Simulation summary

| Compound | Symmetry | Functional | Calculated band gap [eV] |
|---|---|---|---|
| Sr2NpO4 | #55 | HSE06 hybrid DFT | 3.2 |
| Sc2O2S | #164 | HSE06 hybrid DFT | 3.3 |